Simulation summary

P4/mmm MnAl(001)/F-43m TiPtSn(100) interface / r2SCAN+rVV10 (remark: this method failed a lab check: work of separation) / ideal work of separation: 3.08 J m-2
Be2SSe [I-42d, no. 122], -1% isotropic strain within the (100) plane / HSE06 / mean atomic volume: 15.4 A^3/atom
Ag3UCl8 [C222] / HSE06 / highest U on-site moment magnitude within atom-centered spheres: 1.06 Bohr magnetons
intermetallic Zr4Rh3Au [Imm2, no. 44] / r2SCAN / mean Zr Bader volume: 14.0 Å3 / mean Rh Bader volume: 22.9 Å3 / mean Au Bader volume: 24.9 Å3
intermetallic MnFeCo2 [Fm-3m, no. 225] / r2SCAN / hyperbolic bandwidth: 0.00 eV / C*_ab: 2 / color coordinate L*: 80 / a*: 1 / color coordinate b*: -1 / smallest principal plasma frequency ħω_p: 3.36 eV
La2MnScS5 [Cmc21] / r2SCAN / elastic stiffness constant C11: 135 GPa / elastic stiffness constant C12: 47.8 GPa / elastic stiffness constant C13: 61.3 GPa / elastic stiffness constant C22: 108 GPa / elastic stiffness constant C23: 51.6 GPa / elastic stiffness constant C33: 109 GPa
AlCsHSb [R3m, no. 160] / r2SCAN+rVV10 shifted to the HSE06 gap / computed absorption onset relative to the band gap: 0.09 eV / E_onset (direct absorption, α = 10/μm): 2.99 eV / direct contribution to the absorption coefficient at 589 nm: 0.00 per μm / ideal solar cell efficiency for a 0.5 μm thick absorber with direct absorption only: 12.1 %
intermetallic La12Ni5Bi [Immm, no. 71], (101) slab, spin polarization neglected / r2SCAN / γ_surf: 0.84 J m-2